Calculated properties

At the r²SCAN level, BaSrRu2O6 [P63/mmc] shows a unit cell volume of 261.8 Å³ and a number of formula units Z of 2.